DFT results

1. TlAlTe2 (I4/mcm): r²SCAN+rVV10 unit cell volume (Z = 4) 495.5 Å³, volume per atom 30.97 Å³